DFT results

At the PBE level, CsCl-type FeAl (remark: other calculations of this phase find no net moment) shows a total magnetic moment of 0.71 μB per formula unit.
According to r2SCAN+U, Y₂MnFeO₆ in P2₁/c, No. 14 has a net moment per formula unit of 0.00 μB.